| crystal | symmetry | method | remark | result |
|---|---|---|---|---|
| Y2C3 (100)/KNiF3 (100) interface | - | r2SCAN+rVV10 | this method failed a lab check: work of separation | work of interfacial separation 2.04 J/m2 |
| K3Ni2O4 | P2_1/m | r2SCAN+U | - | opposite-spin valence band edge below the VBM 0.04 eV; conduction band edge splitting ΔEc between spin channels 0.60 eV |
| Ni5CuZn3 | I4mm | DFT (r2SCAN) | - | calculated density 9.04 g/cc; decomposition energy (negative if stable) 39 meV per atom; atomisation energy per atom 3.64 eV per atom; total DOS at the Fermi energy 0.55 per eV per atom |
| C14H18I2N2 | P2_1/c | r2SCAN+rVV10 | - | average atomic basin volume of carbon from Bader analysis 10.2 Å³; average atomic basin volume of hydrogen from Bader analysis 6.3 Å³; average atomic basin volume of nitrogen from Bader analysis 10.8 Å³; average atomic basin volume of iodine from Bader analysis 56.8 Å³ |